Computed values

Crystal, Space group, Functional, Result
Li2MgSiTe3Se, Pc, r²SCAN, unit cell volume (16 atoms) 463.7 Å³
La3LuO6, Pm, PBE, cell volume V 160.2 Å³; number of atoms in the cell 10